Computed values

Compound & Symmetry & Case & measured & Theory & Remark & Result \\
\hline
Na3Ac3US8 & R-3m & - & - & r²SCAN+rVV10 & - & enthalpy of formation -2.0 eV/atom \\
Pr(SO$_{4}$)Cl & #14 & - & - & r²SCAN shifted to the HSE06 gap & - & RI at 589 nm (vibration direction 13° from a) 1.78; index of refraction at 589 nm for light polarized 37° from the c-axis 1.79; refractive index along the b axis at 589 nm 1.81 \\
Hf$_{2}$TiS$_{5}$Se & #8 & - & - & r2SCAN & doubtful: it includes the strain energy of another functional's geometry & enthalpy of formation -1.7 eV/atom \\
Ag$_{3}$TaTe$_{4}$ & #215 & hole-type charge carriers & - & HSE06+SOC & - & thermopower S with 1e+18 carriers/cm³ at 300 K 466 μV K⁻¹; thermopower S with 1e+19 carriers/cm³ at 300 K 272 μV K⁻¹; thermopower S with 1e+20 carriers/cm³ at 300 K 113 μV K⁻¹; thermopower S with 1e+21 carriers/cm³ at 300 K 40 μV K⁻¹ \\
α-Na2PtO3 & C2/c & electrons & - & r²SCAN+SOC & - & thermopower S with 1e+18 carriers/cm³ at 600 K -718 μV K⁻¹; thermopower S with 1e+19 carriers/cm³ at 600 K -520 μV K⁻¹; thermopower S with 1e+20 carriers/cm³ at 600 K -324 μV K⁻¹; thermopower S with 1e+21 carriers/cm³ at 600 K -139 μV K⁻¹ \\
zinc-blende InSb & #216 & -2% [110] uniaxial strain & unstrained InSb (F-43m): band gap 0.17 eV (298 K) & HSE06 & doubtful: the k-mesh, or the interpolation on it, may be too coarse & calculated smallest valence-to-conduction band gap at the same k-point 0.304 eV; uniaxial tensile stress (negative in compression) -1.420 GPa \\
La$_{3}$In$_{5}$ & #63 & - & - & r2SCAN & - & volume per atom 30 Å3/atom \\
Sr11Ir4O24 & I41/a & - & - & r2SCAN & - & Sr 4d partial density of states at the Fermi level per eV per Sr atom 0.053; Ir 5d partial density of states at the Fermi level per eV per Ir atom 1.20; O 2p partial density of states at the Fermi level per eV per O atom 0.33 \\